Simulation summary

| Compound | Symmetry | observed | Method | Remark | Pugh's ductility index (B/G) | Longitudinal acoustic velocity [km/s] | v_t [km/s] | Average elastic wave velocity v_m [km/s] | Debye temperature [K] | Theoretical minimum κ_L [W/mK] |
|---|---|---|---|---|---|---|---|---|---|---|
| CuPd5Mn4 | Pmmm | - | r²SCAN | metallic, and in good metals electrons carry most of the heat | 2.18 | 5.03 | 2.68 | 2.99 | 366 | 0.98 |
| InPd2Y | P63/mmc | - | r²SCAN | metallic, and in good metals electrons carry most of the heat | 3.17 | 4.26 | 2.01 | 2.26 | 247 | 0.62 |
| 2H-SiC | P63mc | SiC (3C, F-43m): Debye temperature = 1200 K (quoted as acoustic-phonon Debye temperature, approximate); SiC (phase not stated): longitudinal speed of sound = 12200 m/s (ceramic, density 3.1 g/cm3, acoustic microscopy pulse echo), transverse speed of sound = 7.8 km/s (ceramic, armour-grade tile, density 3.154 g/cm3, ultrasonic) | r²SCAN | - | 1.13 | 12.4 | 7.90 | 8.69 | 1187 | 3.3 |
| Sc3CuZn | Cmcm | - | r²SCAN | metallic, and in good metals electrons carry most of the heat | 1.86 | 5.40 | 3.03 | 3.37 | 374 | 0.89 |